First-principles data

crystal	space group	functional	density [g/cm³]	energy above competing phases [meV/atom]	cohesive energy [eV/atom]
LuAgS2	I41md	r²SCAN+rVV10	6.97	17	4.98